First-principles data

[r2SCAN+rVV10] monoclinic TiSn3S4Se4 [Pm]: shortest distance from Ti to its first shell of neighbours = 2.427 Å, longest distance from Ti to its first shell of neighbours = 2.661 Å